Computed values

- Pt2NiSn in I4/mmm: DFT (r2SCAN) energy above hull 60 meV/atom, cohesive energy 5.13 eV/atom, states at Fermi level 0.45 per eV per atom, unenhanced Sommerfeld coefficient 4.20 mJ/(mol K²), density 15.54 g/cm³, formation energy with spin-orbit coupling -0.280 eV/atom
- Fe3Al8 in C2/c: DFT (r2SCAN) energy above hull 10 meV/atom, cohesive energy 4.11 eV/atom, states at Fermi level 0.25 per eV per atom, unenhanced Sommerfeld coefficient 6.4 mJ/(mol K²), density 4.27 g/cm³
- PrOs2B2 in Fddd: DFT (r2SCAN) vibrational entropy (50 K) 15.0 J/(mol K), vibrational entropy (100 K) 45.5 J/(mol K), vibrational entropy (200 K) 95.5 J/(mol K), vibrational entropy (298 K) 133.0 J/(mol K), vibrational entropy (600 K) 210.0 J/(mol K), vibrational entropy (1000 K) 271.5 J/(mol K)
- BaAu in Cmcm: DFT (r2SCAN) energy above hull 0.0 meV/atom, cohesive energy 3.52 eV/atom, states at Fermi level 0.74 per eV per atom, unenhanced Sommerfeld coefficient 3.48 mJ/(mol K²), density 8.23 g/cm³, formation energy with spin-orbit coupling -0.777 eV/atom